DFT results

Within PBEsol, SrAl2GaGe [Imm2] is found to have a cell volume V (10 atoms) of 214.7 Å³ and a volume per atom of 21.47 Å³.

Within GFN1-xTB (tight binding), tetragonal In₂PAs [P-4m2] is found to have a conventional cell volume of 109.0 Å³ and a number of formula units Z of 1.

Within r2SCAN+D3(BJ)-ATM, Sr2Pd3 [Cmce] is found to have a cell volume V of 461.7 Å³ and a number of formula units Z of 4.

RbInTe [Cmcm] was studied in PET-OMat-S (machine-learned potential), where its unit cell volume equals 493.5 Å³ and its number of atoms in the cell equals 12.

Within MACE-MPA-0 (machine-learned potential), ZrO2 [Pca21] is found to have a volume of the unit cell (Z = 4) of 141.8 Å³ and a volume per atom of 11.82 Å³.

Within r2SCAN, BaCl2F7 [P1] is found to have a unit-cell volume of 334.8 Å³, a number of formula units Z of 2 and a volume per atom of 16.74 Å³.

cubic LaAlO₃ was studied in PET-OMAD-S (machine-learned potential), where its cell volume equals 54.61 Å³ and its number of formula units Z equals 1.

monoclinic La₈IrAl₂ [C2/m] was studied in r2SCAN, where its unit-cell volume (Z = 2) equals 673.0 Å³.